Calculated properties

MgAs2O6 in No. 162; HSE06; volume of the unit cell (Z = 1): 89.37 Å³; volume per atom: 9.930 Å³
Y4ScAs5 in No. 87; PET-OMat-S (machine-learned potential); volume of the unit cell: 479.9 Å³; number of atoms in the cell: 20; volume per atom: 24.00 Å³
Rb3In2I5 in No. 12; PBEsol; volume of the unit cell (20 atoms): 895.3 Å³
MnP-type VS; PBE; volume of the unit cell (8 atoms): 108.5 Å³